First-principles data

C15 PrNi2 by r2SCAN => strongest Raman line 142 cm-1
trigonal Pd3P2S8 (palladium thiophosphate) (P-3m1) by r²SCAN+rVV10 and r²SCAN => strongest Raman line 100 cm-1, strongest Raman line percent of area 35, strongest Raman line efficiency 4200 ×10⁻⁹ per cm per sr, total Raman efficiency 12000 ×10⁻⁹ per cm per sr, mean electronic permittivity 6.45
scheelite-type ScVO4 (I41/a) by r2SCAN => strongest Raman line 839 cm-1, strongest Raman line percent of area 31, strongest Raman line efficiency 920 ×10⁻⁹ per cm per sr, total Raman efficiency 2900 ×10⁻⁹ per cm per sr, mean electronic permittivity 5.53
tetragonal Ag2CuTaTe4 (P-42m) by r²SCAN+rVV10 and r²SCAN => strongest Raman line 169 cm-1, strongest Raman line percent of area 48, strongest Raman line efficiency 4400 ×10⁻⁹ per cm per sr, total Raman efficiency 9300 ×10⁻⁹ per cm per sr, mean electronic permittivity 7.41
CuAlGeSe4 (I-4) by r2SCAN => strongest Raman line 182 cm-1, strongest Raman line percent of area 44, strongest Raman line efficiency 16000 ×10⁻⁹ per cm per sr, total Raman efficiency 37000 ×10⁻⁹ per cm per sr, mean electronic permittivity 8.27
Ba3(PO4)2 (R-3m) by r2SCAN => strongest Raman line 927 cm-1, strongest Raman line percent of area 38, strongest Raman line efficiency 56 ×10⁻⁹ per cm per sr, total Raman efficiency 150 ×10⁻⁹ per cm per sr, mean electronic permittivity 3.11
Hf7ZrO16 (P1) by r2SCAN => strongest Raman line 376 cm-1, strongest Raman line percent of area 10, strongest Raman line efficiency 53 ×10⁻⁹ per cm per sr, total Raman efficiency 550 ×10⁻⁹ per cm per sr, mean electronic permittivity 4.74
Ba2ScInS5 (Cmc21) by r²SCAN+rVV10 and r²SCAN => strongest Raman line 345 cm-1, strongest Raman line percent of area 10, strongest Raman line efficiency 290 ×10⁻⁹ per cm per sr, total Raman efficiency 2800 ×10⁻⁹ per cm per sr, mean electronic permittivity 5.54
Bi3InS6 (R3m) by r²SCAN+rVV10 and r²SCAN => strongest Raman line 277 cm-1, strongest Raman line percent of area 46, strongest Raman line efficiency 12000 ×10⁻⁹ per cm per sr, total Raman efficiency 27000 ×10⁻⁹ per cm per sr, mean electronic permittivity 10.45
hexagonal SrZn5 (P6/mmm) by r2SCAN => strongest Raman line 119 cm-1
trigonal Mg2Al2Se5 (P-3m1) by r²SCAN+rVV10 and r²SCAN => strongest Raman line 74 cm-1, strongest Raman line percent of area 52, strongest Raman line efficiency 1300 ×10⁻⁹ per cm per sr, total Raman efficiency 2500 ×10⁻⁹ per cm per sr, mean electronic permittivity 5.38
ZnRh2O4 (Fd-3m) by r2SCAN => strongest Raman line 484 cm-1, strongest Raman line percent of area 55, strongest Raman line efficiency 1300 ×10⁻⁹ per cm per sr, total Raman efficiency 2400 ×10⁻⁹ per cm per sr, mean electronic permittivity 7.17
monoclinic LaTiTaO6 (C2) by r2SCAN => strongest Raman line 625 cm-1, strongest Raman line percent of area 10, strongest Raman line efficiency 120 ×10⁻⁹ per cm per sr, total Raman efficiency 1100 ×10⁻⁹ per cm per sr, mean electronic permittivity 4.59
orthorhombic SrS3 (strontium trisulfide) (Aea2) by r²SCAN+rVV10 and r²SCAN => strongest Raman line 62 cm-1, strongest Raman line percent of area 32, strongest Raman line efficiency 2400 ×10⁻⁹ per cm per sr, total Raman efficiency 7300 ×10⁻⁹ per cm per sr, mean electronic permittivity 4.96
monoclinic BaSn2O3 (C2/c) by r2SCAN => strongest Raman line 96 cm-1, strongest Raman line percent of area 24, strongest Raman line efficiency 1400 ×10⁻⁹ per cm per sr, total Raman efficiency 5900 ×10⁻⁹ per cm per sr, mean electronic permittivity 5.40
monoclinic BaAg2GeSeS3 (Cm) by r²SCAN+rVV10 and r²SCAN => strongest Raman line 368 cm-1, strongest Raman line percent of area 31, strongest Raman line efficiency 1500 ×10⁻⁹ per cm per sr, total Raman efficiency 4800 ×10⁻⁹ per cm per sr, mean electronic permittivity 6.35
orthorhombic PbIBr (lead bromide iodide) (Pnma) by r²SCAN+rVV10 and r²SCAN => strongest Raman line 57 cm-1, strongest Raman line percent of area 40, strongest Raman line efficiency 2700 ×10⁻⁹ per cm per sr, total Raman efficiency 6900 ×10⁻⁹ per cm per sr, mean electronic permittivity 6.44
Ca3Ta2O8 (I41/a) by r2SCAN => strongest Raman line 804 cm-1, strongest Raman line percent of area 21, strongest Raman line efficiency 150 ×10⁻⁹ per cm per sr, total Raman efficiency 740 ×10⁻⁹ per cm per sr, mean electronic permittivity 3.88
hexagonal bismuth phosphate (P3_121) by r2SCAN => strongest Raman line 206 cm-1, strongest Raman line percent of area 28, strongest Raman line efficiency 190 ×10⁻⁹ per cm per sr, total Raman efficiency 670 ×10⁻⁹ per cm per sr, mean electronic permittivity 3.41
triclinic ZnGa2Te2Se2 (P1) by r²SCAN+rVV10 and r²SCAN => strongest Raman line 125 cm-1, strongest Raman line percent of area 47, strongest Raman line efficiency 5900 ×10⁻⁹ per cm per sr, total Raman efficiency 13000 ×10⁻⁹ per cm per sr, mean electronic permittivity 8.04
MgCdTe2 (P-4m2) by r²SCAN+rVV10 and r²SCAN => strongest Raman line 126 cm-1, strongest Raman line percent of area 89, strongest Raman line efficiency 130 ×10⁻⁹ per cm per sr, total Raman efficiency 150 ×10⁻⁹ per cm per sr, mean electronic permittivity 6.05
β-silver bismuth selenide by r2SCAN => strongest Raman line 156 cm-1, strongest Raman line percent of area 57, strongest Raman line efficiency 63000 ×10⁻⁹ per cm per sr, total Raman efficiency 110000 ×10⁻⁹ per cm per sr, mean electronic permittivity 18.68
cubic Zn4Te3Se (P-43m) by r²SCAN+rVV10 and r²SCAN => strongest Raman line 184 cm-1, strongest Raman line percent of area 69, strongest Raman line efficiency 150 ×10⁻⁹ per cm per sr, total Raman efficiency 220 ×10⁻⁹ per cm per sr, mean electronic permittivity 7.52
cubic Ga3AlP4 (P-43m) by r2SCAN => strongest Raman line 353 cm-1, strongest Raman line percent of area 72, strongest Raman line efficiency 520 ×10⁻⁹ per cm per sr, total Raman efficiency 720 ×10⁻⁹ per cm per sr, mean electronic permittivity 8.84
Mg3B7O13F boracite by r2SCAN => strongest Raman line 204 cm-1, strongest Raman line percent of area 12, strongest Raman line efficiency 3.3 ×10⁻⁹ per cm per sr, total Raman efficiency 27 ×10⁻⁹ per cm per sr, mean electronic permittivity 2.57
triclinic KCa2(HPO4)(H2PO4)3·2H2O (P1) by r2SCAN => strongest Raman line 2577 cm-1, strongest Raman line percent of area 8, strongest Raman line efficiency 20 ×10⁻⁹ per cm per sr, total Raman efficiency 250 ×10⁻⁹ per cm per sr, mean electronic permittivity 2.39
AgNO2 (Imm2) by r²SCAN+rVV10 and r²SCAN => strongest Raman line 1317 cm-1, strongest Raman line percent of area 73, strongest Raman line efficiency 1700 ×10⁻⁹ per cm per sr, total Raman efficiency 2300 ×10⁻⁹ per cm per sr, mean electronic permittivity 4.15
tetragonal Cu6TaNbS8 (P-4m2) by r2SCAN => strongest Raman line 410 cm-1, strongest Raman line percent of area 24, strongest Raman line efficiency 810 ×10⁻⁹ per cm per sr, total Raman efficiency 3300 ×10⁻⁹ per cm per sr, mean electronic permittivity 5.97
monoclinic MgBeS2 (Cm) by r2SCAN => strongest Raman line 299 cm-1, strongest Raman line percent of area 28, strongest Raman line efficiency 39 ×10⁻⁹ per cm per sr, total Raman efficiency 140 ×10⁻⁹ per cm per sr, mean electronic permittivity 4.35
HfTa(PO4)3 (R3c) by r2SCAN => strongest Raman line 1120 cm-1, strongest Raman line percent of area 9, strongest Raman line efficiency 27 ×10⁻⁹ per cm per sr, total Raman efficiency 300 ×10⁻⁹ per cm per sr, mean electronic permittivity 2.93
BN (F-43m) by r2SCAN => strongest Raman line 1044 cm-1, strongest Raman line percent of area 100, strongest Raman line efficiency 72 ×10⁻⁹ per cm per sr, total Raman efficiency 72 ×10⁻⁹ per cm per sr, mean electronic permittivity 4.45; vs experimental value: electronic permittivity 4.5 (zincblende)
cubic Laves phase EuPt2 by r2SCAN => strongest Raman line 112 cm-1